- HfZn2 (Fd-3m, MgCu2 type): Sommerfeld coefficient (measured) 19.8 mJ/(mol K²)
- Mo2B: Sommerfeld coefficient (measured) 8.52 mJ/(mol K²)
- Zr (P63/mmc, α, A3): Sommerfeld coefficient (measured) 2.77 mJ/(mol K²)
- Os (polycrystal): Sommerfeld coefficient (measured) 2.05 mJ/(mol K²)
- UCo2Zn20: Sommerfeld coefficient (measured) 230 mJ/(mol K²)
- Dy5Ge2Si2 (Pnma, polycrystal, orthorhombic, fit below 10 K, lattice term fixed from Y5Ge2Si2): Sommerfeld coefficient (measured) 155.98 mJ/(mol K²)
- Sm (α): Sommerfeld coefficient (measured) 8.1 mJ/(mol K²)
- CeIr2 (Fd-3m, MgCu2 type): Sommerfeld coefficient (measured) 24 mJ/(mol K²)
- PrFe4P12 (filled skutterudite, Cel/T in 6 T field, approximate): Sommerfeld coefficient (measured) 1200 mJ/(mol K²)
- UNiSn (F-43m, MgAgAs type, low-temperature C/T, lowest T or extrapolated to 0 K): Sommerfeld coefficient (measured) 20.01 mJ/(mol K²)
- Li2Pt3B (P4332, polycrystal, normal state, fitted above Tc): Sommerfeld coefficient (measured) 7.02 mJ/(mol K²)
- Nb0.075Ir0.925: Sommerfeld coefficient (measured) 2.72 mJ/(mol K²)
- CeRhSn (P-62m, polycrystal, ZrNiAl type, low-temperature saturation value of C/T): Sommerfeld coefficient (measured) 290.1 mJ/(mol K²)
- ZrC (nearly stoichiometric, composition closest to 1:1): Sommerfeld coefficient (measured) 0.75 mJ/(mol K²)
- Dy5Ge2Si2 (Pnma, polycrystal, orthorhombic, fit below 10 K in the magnetically ordered state, lattice term fixed from Y5Ge2Si2): Sommerfeld coefficient (measured) 155.98 mJ/(mol K²)
- C24Cs: Sommerfeld coefficient (measured) 6.2 mJ/(mol K²)